When Mg8Pd2Bi [C2/m] is calculated with DFT (r2SCAN), the electronic density of states at the Fermi level N(E_F) is 0.37 per eV per atom.
We ran DFT (r2SCAN) on tetragonal La3Pd2Cu [P4/mmm] and found that its electronic density of states at the Fermi level N(E_F) is 0.73 per eV per atom.
We ran DFT (r2SCAN) on tetragonal BaMg2RuGa [P4/mmm] and found that its electronic density of states at the Fermi level N(E_F) is 0.42 per eV per atom.
We ran DFT (r2SCAN) on rhombohedral Sc2PTe [R-3m] and found that its electronic density of states at the Fermi level N(E_F) is 0.45 per eV per atom.
We ran DFT (r2SCAN) on tetragonal Ca2PtCu3Ge4 [P-4m2] and found that its electronic density of states at the Fermi level N(E_F) is 0.41 per eV per atom.
We ran DFT (r2SCAN) on monoclinic MgPt2Zn6 [C2/m] and found that its electronic density of states at the Fermi level N(E_F) is 0.22 per eV per atom.
We ran DFT (r2SCAN) on tetragonal VCrMn2 [P4/mmm] and found that its electronic density of states at the Fermi level N(E_F) is 0.31 per eV per atom.
We ran DFT (r2SCAN) on monoclinic Ba4GaO [P21/m] and found that its electronic density of states at the Fermi level N(E_F) is 0.55 per eV per atom.
When monoclinic Zr2Nb4Ga3C3 [C2/c] is calculated with DFT (r2SCAN), the electronic density of states at the Fermi level N(E_F) is 0.31 per eV per atom.
We ran DFT (r2SCAN) on hexagonal Hf7Co3 [P63mc] and found that its electronic density of states at the Fermi level N(E_F) is 0.92 per eV per atom.
We ran r2SCAN+rVV10 on orthorhombic La4GaBiN [Cmcm] and found that its electronic density of states at the Fermi level N(E_F) is 0.70 per eV per atom.
When tetragonal Ba2Zn3GaGe4 [P-4m2] is calculated with DFT (r2SCAN), the electronic density of states at the Fermi level N(E_F) is 0.18 per eV per atom.
We ran r2SCAN+rVV10 on tetragonal Ca3BiTe4 [I4/mmm] and found that its electronic density of states at the Fermi level N(E_F) is 0.097 per eV per atom.
When rhombohedral Cu3Au3Ga2 [R32] is calculated with DFT (r2SCAN), the electronic density of states at the Fermi level N(E_F) is 0.25 per eV per atom.
When Co2Ni4Zn [C2/m] is calculated with DFT (r2SCAN), the electronic density of states at the Fermi level N(E_F) is 0.81 per eV per atom.
When tetragonal ZrNbW6 [P4/mmm] is calculated with DFT (r2SCAN), the electronic density of states at the Fermi level N(E_F) is 0.49 per eV per atom.
We ran DFT (r2SCAN) on tetragonal Ni3Pt [I4/mmm] and found that its electronic density of states at the Fermi level N(E_F) is 1.24 per eV per atom.
We ran DFT (r2SCAN) on tetragonal LaMgCuSi2 [I-4m2] and found that its electronic density of states at the Fermi level N(E_F) is 0.28 per eV per atom.
We ran DFT (r2SCAN) on monoclinic Sr3Ca2Pd2 [C2/m] and found that its electronic density of states at the Fermi level N(E_F) is 0.43 per eV per atom.
When V3Ni2Rh3 [Immm] is calculated with DFT (r2SCAN), the electronic density of states at the Fermi level N(E_F) is 0.76 per eV per atom.
When orthorhombic Mg14HfAl [Amm2] is calculated with DFT (r2SCAN), the electronic density of states at the Fermi level N(E_F) is 0.45 per eV per atom.
When tetragonal BaAg2InTe4 [I-42m] is calculated with r2SCAN+rVV10, the electronic density of states at the Fermi level N(E_F) is 0.43 per eV per atom.
We ran DFT (r2SCAN) on tetragonal BaMg11 [I41/amd] and found that its electronic density of states at the Fermi level N(E_F) is 0.31 per eV per atom.
When Cr3B4 [Immm] is calculated with DFT (r2SCAN), the electronic density of states at the Fermi level N(E_F) is 0.44 per eV per atom.
We ran DFT (r2SCAN) on tetragonal Co2NiGa4 [I4/mmm] and found that its electronic density of states at the Fermi level N(E_F) is 0.43 per eV per atom.
When cubic Ba3BiO [Pm-3m] is calculated with r2SCAN+rVV10, the electronic density of states at the Fermi level N(E_F) is 0.53 per eV per atom.
We ran DFT (r2SCAN) on monoclinic Y6As2PS3 [C2/m] and found that its electronic density of states at the Fermi level N(E_F) is 0.32 per eV per atom.
We ran DFT (r2SCAN) on TiCuAuAl [F-43m] and found that its electronic density of states at the Fermi level N(E_F) is 0.46 per eV per atom.
We ran DFT (r2SCAN) on tetragonal TiVGa2 [P4/mmm] and found that its electronic density of states at the Fermi level N(E_F) is 0.39 per eV per atom.
When monoclinic Sr2LaZn2As4 [C2/m] is calculated with r2SCAN+rVV10, the electronic density of states at the Fermi level N(E_F) is 0.26 per eV per atom.
When monoclinic ordered Sc3GeSe1.5S0.5 [C2/m] is calculated with DFT (r2SCAN), the electronic density of states at the Fermi level N(E_F) is 0.32 per eV per atom.
When tetragonal CuSbAs2 [I-42d] is calculated with r2SCAN+rVV10, the electronic density of states at the Fermi level N(E_F) is 0.089 per eV per atom.